LuBiO$_2$Se [P2$_1$/m] / HSE06+D3 / magnetic moment: 0.00 μB/formula unit